With r2SCAN, we obtain for Ti₂V₃Ru (P6₃/mmc) a plasma frequency ω_p of 2.72 eV, a Fermi-surface rms average of v_F of 2.92 ×10⁵ m/s, a resistivity–mean free path product (ρλ) of 20.9 ×10⁻¹⁶ Ω m², an ω_p,min of 2.03 eV, a ħω_p (max) of 3.01 eV and a ρ_0λ along the best axis of 17.6 ×10⁻¹⁶ Ω m². With r²SCAN+rVV10, we obtain for Sr₂Sn₃Bi₃ (P-62m) a plasma frequency ω_p of 2.59 eV, a Fermi-surface rms average of v_F of 4.53 ×10⁵ m/s, a resistivity–mean free path product (ρλ) of 35.8 ×10⁻¹⁶ Ω m², an ω_p,min of 1.98 eV, a ħω_p (max) of 3.51 eV and a ρ_0λ along the best axis of 21.1 ×10⁻¹⁶ Ω m². Calculations on Hf₅PtZn₄ (P4/mmm) with r2SCAN yield a plasma frequency ω_p of 2.94 eV, a Fermi-surface rms average of v_F of 3.33 ×10⁵ m/s, a resistivity–mean free path product (ρλ) of 20.4 ×10⁻¹⁶ Ω m², an ω_p,min of 2.14 eV, a ħω_p (max) of 3.26 eV and a ρ_0λ along the best axis of 16.9 ×10⁻¹⁶ Ω m². With r2SCAN, we obtain for HfCuGeAs (P4/nmm) a plasma frequency ω_p of 3.38 eV, a Fermi-surface rms average of v_F of 7.71 ×10⁵ m/s, a resistivity–mean free path product (ρλ) of 35.1 ×10⁻¹⁶ Ω m², an ω_p,min of 1.68 eV, a ħω_p (max) of 3.97 eV and a ρ_0λ along the best axis of 26.6 ×10⁻¹⁶ Ω m². Calculations on LiCa₃PtO₆ (R-3c) with r2SCAN yield a plasma frequency ω_p of 1.16 eV, a Fermi-surface rms average of v_F of 1.31 ×10⁵ m/s, a resistivity–mean free path product (ρλ) of 52.1 ×10⁻¹⁶ Ω m², an ω_p,min of 1.14 eV, a ħω_p (max) of 1.21 eV and a ρ_0λ along the best axis of 51.6 ×10⁻¹⁶ Ω m². Calculations on Ca₃LaMg₂ (Pmc2₁) with r2SCAN yield a plasma frequency ω_p of 2.09 eV, a Fermi-surface rms average of v_F of 2.28 ×10⁵ m/s, a resistivity–mean free path product (ρλ) of 28.3 ×10⁻¹⁶ Ω m², an ω_p,min of 2.02 eV, a ħω_p (max) of 2.12 eV and a ρ_0λ along the best axis of 26.6 ×10⁻¹⁶ Ω m². With r2SCAN, we obtain for BaPd5Sb2 (Immm) a plasma frequency ω_p of 3.27 eV, a Fermi-surface rms average of v_F of 4.27 ×10⁵ m/s, a resistivity–mean free path product (ρλ) of 20.9 ×10⁻¹⁶ Ω m², an ω_p,min of 2.59 eV, a ħω_p (max) of 3.90 eV and a ρ_0λ along the best axis of 14.4 ×10⁻¹⁶ Ω m². With r2SCAN, we obtain for SrPd₂SnSb (P4/nmm) a plasma frequency ω_p of 5.00 eV, a Fermi-surface rms average of v_F of 6.80 ×10⁵ m/s, a resistivity–mean free path product (ρλ) of 13.9 ×10⁻¹⁶ Ω m², an ω_p,min of 4.39 eV, a ħω_p (max) of 5.29 eV and a ρ_0λ along the best axis of 12.5 ×10⁻¹⁶ Ω m². With r2SCAN, we obtain for Mg3Pt2Au (P4/mmm) a plasma frequency ω_p of 6.70 eV, a Fermi-surface rms average of v_F of 10.8 ×10⁵ m/s, a resistivity–mean free path product (ρλ) of 12.4 ×10⁻¹⁶ Ω m², an ω_p,min of 6.22 eV, a ħω_p (max) of 7.58 eV and a ρ_0λ along the best axis of 10.4 ×10⁻¹⁶ Ω m². With r²SCAN+rVV10, we obtain for Ta₂NiS₅ (tantalum nickel sulfide) (Cmcm) a plasma frequency ω_p of 0.61 eV, a Fermi-surface rms average of v_F of 1.69 ×10⁵ m/s, a resistivity–mean free path product (ρλ) of 251 ×10⁻¹⁶ Ω m², an ω_p,min of 0.11 eV, a ħω_p (max) of 0.98 eV and a ρ_0λ along the best axis of 102 ×10⁻¹⁶ Ω m². With r2SCAN, we obtain for Sr₃Pt₇In₂ (R-3m) a plasma frequency ω_p of 3.28 eV, a Fermi-surface rms average of v_F of 4.26 ×10⁵ m/s, a resistivity–mean free path product (ρλ) of 20.5 ×10⁻¹⁶ Ω m², an ω_p,min of 2.92 eV, a ħω_p (max) of 3.90 eV and a ρ_0λ along the best axis of 15.5 ×10⁻¹⁶ Ω m². With r²SCAN+rVV10, we obtain for Sr2MnAlTe5 (Cmc21) a plasma frequency ω_p of 1.07 eV, a Fermi-surface rms average of v_F of 2.44 ×10⁵ m/s, a resistivity–mean free path product (ρλ) of 126 ×10⁻¹⁶ Ω m², an ω_p,min of 0.49 eV, a ħω_p (max) of 1.35 eV and a ρ_0λ along the best axis of 89.1 ×10⁻¹⁶ Ω m². Calculations on Hf₂Pd₅Pt₅ (C2/m) with r2SCAN yield a plasma frequency ω_p of 3.38 eV, a Fermi-surface rms average of v_F of 3.31 ×10⁵ m/s, a resistivity–mean free path product (ρλ) of 16.4 ×10⁻¹⁶ Ω m², an ω_p,min of 3.15 eV, a ħω_p (max) of 3.57 eV and a ρ_0λ along the best axis of 15.7 ×10⁻¹⁶ Ω m². With r2SCAN, we obtain for La₄As₃O₄ (Amm2) a plasma frequency ω_p of 1.61 eV, a Fermi-surface rms average of v_F of 5.56 ×10⁵ m/s, a resistivity–mean free path product (ρλ) of 106 ×10⁻¹⁶ Ω m², an ω_p,min of 0.22 eV, a ħω_p (max) of 2.73 eV and a ρ_0λ along the best axis of 37.3 ×10⁻¹⁶ Ω m². Calculations on TaCrFe₄ (P-3m1) with r2SCAN yield a plasma frequency ω_p of 2.60 eV, a Fermi-surface rms average of v_F of 2.07 ×10⁵ m/s, a resistivity–mean free path product (ρλ) of 16.8 ×10⁻¹⁶ Ω m², an ω_p,min of 2.33 eV, a ħω_p (max) of 2.73 eV and a ρ_0λ along the best axis of 15.3 ×10⁻¹⁶ Ω m². Calculations on CoNi₁₄Ga (Amm2) with r2SCAN yield a plasma frequency ω_p of 4.94 eV, a Fermi-surface rms average of v_F of 2.99 ×10⁵ m/s, a resistivity–mean free path product (ρλ) of 8.52 ×10⁻¹⁶ Ω m², an ω_p,min of 4.59 eV, a ħω_p (max) of 5.12 eV and a ρ_0λ along the best axis of 7.43 ×10⁻¹⁶ Ω m².